Calculated properties

When Ni migration by the vacancy mechanism in Ni3Si (Pm-3m) (path: the easiest) is calculated with r2SCAN on a learned potential's paths, the migration energy barrier is 1.10 eV.

When Na migration by the interstitial mechanism in CaF2 (fluorite-type, charge +1) is calculated with RPA+ on r2SCAN's orbitals (remark: this method missed its lab check), the energy barrier for migration in three dimensions is 2.66 eV.

When vacancy-mediated Cu self-diffusion in chalcopyrite CuAlS2 (ion charge: 1, path: the easiest) is calculated with r2SCAN on a learned potential's paths, the migration energy barrier is 0.93 eV.

We ran HSE on F migration by the interstitial mechanism in SiO2 (P3221) (α-quartz, charge -1) and found that its migration energy barrier along the [0 0 1] direction is 0.27 eV.

We ran r²SCAN on interstitial vanadium diffusion in hexagonal BN (q = +2, unpaired electrons: 3) (remark: this method missed its lab check) and found that its activation energy for migration in the (0 0 1) plane is 1.50 eV.

When Hf migration by the vacancy mechanism in SnO2 (rutile, on Sn's site, paired with a vacancy of Sn, charge -4) is calculated with r²SCAN (remark: r2SCAN's barrier changed by -0.36 eV from the smaller supercell to the larger, so it may not be converged in the cell's size; this method missed its lab check), the diffusion barrier along [0 0 1] is 3.38 eV.

When interstitial Be (Be(i)) diffusion in Ge (q = +2) is calculated with RPA+ on HSE06's orbitals (remark: The program warned of gap_may_close), the energy barrier for migration in three dimensions is 0.11 eV.

We ran r2SCAN+U on a learned potential's paths on interstitial Mn (Mn(i)) diffusion in MnSiO3 clinopyroxene (ion charge: 2, path: the easiest) and found that its migration energy barrier is 1.68 eV.

When diffusion of the N(S)-v(S) complex in bulk 2H-MoS2 (q = -1, unpaired electrons: 2) is calculated with RPA+ on r2SCAN's orbitals (remark: The program warned of lost_moment and saddle_point; this method missed its lab check), the activation energy for migration in the (0 0 1) plane is 2.44 eV.

We ran HSE on diffusion of the Y(Al)-v(Al) complex in AlN (q = -3) (remark: this method missed its lab check) and found that its activation energy for migration in the (0 0 1) plane is 2.88 eV.

We ran RPA+ on r2SCAN's orbitals on interstitial Ti (Ti(i)) diffusion in 3C-SiC (q = +4) (remark: this method missed its lab check) and found that its energy barrier for migration in three dimensions is 3.63 eV.

We ran HSE on vacancy-mediated F self-diffusion in rock-salt KF (q = +1) and found that its barrier height for a single migration step of 3.76 Å (shortest jump length) is 0.67 eV.

When diffusion of the N(O)-v(O) complex in rhombohedral LaAlO3 (R-3c) (q = +1) is calculated with r²SCAN, the 3D migration energy barrier E_m is 1.22 eV and the highest solute-jump saddle-point energy E_sp is 1.22 eV.

When S migration by the interstitial mechanism in GeO2 (α-quartz, charge +2) is calculated with RPA+ on r2SCAN's orbitals (remark: this method missed its lab check), the energy barrier for migration in three dimensions is 1.18 eV.

We ran r²SCAN on interstitial Zn (Zn(i)) diffusion in rhombohedral LiTaO3 (R3c) (q = +2) and found that its (0 0 1) in-plane migration barrier is 1.87 eV and its upper bound on the 3D migration barrier is 2.21 eV.

We ran r²SCAN on interstitial Co (Co(i)) diffusion in bixbyite In2O3 (q = +2, unpaired electrons: 3) (remark: this method missed its lab check) and found that its energy barrier for migration in three dimensions is 0.72 eV.

When interstitial P (P(i)) diffusion in ZnO (q = +3) is calculated with HSE (remark: In r2SCAN a form with the displaced host atom further from the guest, or the host further rearranged, lies up to 0.3 eV below the lowest compact form; At the lowest form or the saddle a carrier is only weakly bound, and spreads over much of the supercell), the (0 0 1) in-plane migration barrier is 1.35 eV.

When interstitial Be (Be(i)) diffusion in zircon-type HfSiO4 (I4_1/amd) (q = +2) is calculated with HSE, the migration energy barrier along the [0 0 1] direction is 0.37 eV.